compound & symmetry & case & theory & remark & result & expt. \\
\hline
NaN3 & R-3m & +2% uniaxial strain along [11-20] & DFT-PBEsol & doubtful: the cells may differ in a second way, such as a distortion that only some of them made, so their differences needn't come from the stated change & hole mass (harmonic mean over directions) 2.479 m_e; energy relative to the unstrained cell 0.185 meV/atom; uniaxial stress, positive in tension 0.310 GPa & - \\
In4AlP5 & Imm2 & at 2 GPa & AM05 & - & hole mass (harmonic mean over directions) 0.190 m_e & - \\
ordered Sc0.75In0.25N & #12 & biaxially strained by +1.5% in the (001) plane & DFT-PBE & - & hole mass (harmonic mean over directions) 0.565 m_e; energy relative to the unstrained cell 5.792 meV/atom; mean in-plane stress, positive in tension 5.200 GPa & - \\
sodium lanthanum titanate & #121 & pressurized to 8 GPa & DFT-PBEsol & doubtful & hole mass (harmonic mean over directions) 2.059 m_e & - \\
Li2HSeCl & Imma & - & DFT-PBEsol & - & hole mass (harmonic mean over directions) 0.998 m_e; shear modulus (Hill average) 3.52 GPa; Young's modulus (Hill average) 9.76 GPa; highest zone-centre vibration of the computed cell 2357 cm⁻¹; Poisson's ratio (Hill average) 0.387; longitudinal speed of sound in a polycrystal 2.950 km/s & - \\
Cl6CsPdRb & #216 & - & DFT (LDA) & doubtful & hole mass (harmonic mean over directions) 1.292 m_e & - \\
ordered Ga0.5Al0.5P0.5Sb0.5 & #25 & - & TPSS & - & hole mass (harmonic mean over directions) 0.163 m_e; shear modulus (Hill average) 37.01 GPa; Young's modulus (Hill average) 92.70 GPa; Poisson's ratio (Hill average) 0.252; Vickers hardness (empirical estimate) 5.589 GPa & - \\
GaF3 & R-3c & - & DFT-PBE & doubtful & hole mass (harmonic mean over directions) 5.139 m_e & - \\
zinc blende ZnS & #216 & biaxially strained by +3% in the (001) plane & TPSS & - & hole mass (harmonic mean over directions) 0.392 m_e; energy relative to the unstrained cell 4.368 meV/atom; mean in-plane stress, positive in tension 1.859 GPa & unstrained ZnS (zincblende, F-43m): hole mass = 0.59 m_e (300 K) \\
ordered Mg0.5Hg0.5S & #115 & - & DFT-PBEsol & - & hole mass (harmonic mean over directions) 0.343 m_e; shear modulus (Hill average) 16.69 GPa; Young's modulus (Hill average) 45.73 GPa; elastic constant C11 90.11 GPa; elastic constant C12 38.85 GPa & - \\
ordered AlAs0.5Sb0.5 & #115 & pressurized to 4 GPa & DFT-r2SCAN & - & hole mass (harmonic mean over directions) 0.239 m_e & - \\
germanium selenide & - & freestanding sheet, +0.75% uniaxial strain along the shortest lattice vector & DFT-PBEsol & - & hole mass (harmonic mean over directions) 0.113 m_e; energy relative to the unstrained cell 0.243 meV/atom; uniaxial stress, positive in tension 0.328 N/m & - \\